Formula & Space group & Functional & Result \\
\hline
strontium lead zirconium oxide (Sr$_{2}$PbZrO$_{6}$) & Fm$\bar{3}$m & PBEsol & conventional cell volume 580.3 Å³; number of atoms in the cell 40; volume per atom 14.51 Å³ \\
stannite-type copper zinc germanium selenide & - & r2SCAN & cell volume V (Z = 2) 348.3 Å³; volume per atom 21.77 Å³ \\
intermetallic ZnZr$_{2}$Ti & P4/mmm & PET-MAD-S 1.6 (machine-learned potential) & volume of the unit cell (Z = 1) 78.26 Å³; volume per atom 19.57 Å³ \\
intermetallic TiV$_{3}$ & P4/nmm & r2SCAN & unit cell volume (Z = 2) 117.7 Å³ \\
hexagonal InGaO$_{3}$ & P6$_{3}$/mmc & PBEsol & unit cell volume 115.5 Å³; number of atoms in the cell 10; volume per atom 11.55 Å³ \\
Ta$_{2}$HfNbCo$_{6}$Ga$_{2}$ & P3m1 & MACE-MPA-0 (machine-learned potential) & conventional cell volume (Z = 1) 161.5 Å³; volume per atom 13.46 Å³ \\
Ba$_{2}$AlO$_{3}$Cl & P4/nmm & r2SCAN & cell volume (14 atoms) 241.6 Å³ \\
Y3RuZn2 & P4/mmm & vdW-DF-cx & cell volume V (Z = 1) 125.8 Å³ \\
LaAg & Pm-3m & PET-MAD-S 1.6 (machine-learned potential) & unit-cell volume (Z = 1) 54.69 Å³; volume per atom 27.35 Å³ \\
15R-zinc sulfide & - & Stillinger-Weber (force field) & unit cell volume (hexagonal axes, Z = 15) 592.5 Å³; volume per atom 19.75 Å³ \\
PbAg2S2 & P-3m1 & PBEsol & cell volume V 106.5 Å³; number of formula units Z 1 \\
intermetallic PdAu$_{3}$ & I4/mmm & LDA & volume of the unit cell 127.8 Å³; number of formula units Z 2 \\
intermetallic Mg$_{4}$AuAg$_{2}$ & R$\bar{3}$m & SevenNet-0 (machine-learned potential) & unit cell volume (hexagonal axes, 21 atoms) 426.3 Å³ \\
BiBr3 & R-3 & LDA & volume of the unit cell (hexagonal axes, Z = 6) 771.2 Å³ \\
natrochalcite-type NaNi$_{2}$H$_{3}$S$_{2}$O$_{10}$ & - & r²SCAN+U & cell volume (36 atoms) 352.4 Å³ \\
C15 RbBi$_{2}$ & - & PBE+D3 & volume of the unit cell (24 atoms) 904.8 Å³; volume per atom 37.70 Å³ \\
intermetallic CuPt$_{3}$Al$_{8}$ & Pm$\bar{3}$m & PBEsol & unit cell volume (Z = 1) 201.2 Å³ \\
H$_{3}$S$_{2}$ & P1 & HSE06+D3(BJ) & unit cell volume 149.8 Å³; number of formula units Z 2; volume per atom 14.98 Å³ \\
cesium magnesium gallium selenide (CsMg$_{2}$GaSe$_{4}$) & I$\bar{4}$2m & r²SCAN+D3(BJ)-ATM & unit cell volume 451.8 Å³; number of atoms in the cell 16 \\
zirconium hafnium sulfide (Zr$_{3}$HfS$_{8}$) & R$\bar{3}$m & PBEsol & unit cell volume (hexagonal axes) 661.2 Å³; number of formula units Z 3; volume per atom 18.37 Å³ \\
zircon-type scandium phosphate & I4$_{1}$/amd & HSE06 & unit cell volume 251.9 Å³; number of atoms in the cell 24 \\
intermetallic Pt$_{4}$Zn$_{6}$LiAu & I4/mmm & MACE-MPA-0 (machine-learned potential) & conventional cell volume (24 atoms) 355.6 Å³ \\
zinc manganese oxide (Zn$_{3}$Mn$_{5}$O$_{8}$) & Pmc2$_{1}$ & r²SCAN+U & conventional cell volume (32 atoms) 407.7 Å³ \\
Ti$_{4}$GeSi$_{3}$ & R3 & LDA & volume of the conventional unit cell (hexagonal axes) 353.2 Å³; number of formula units Z 3; volume per atom 14.72 Å³ \\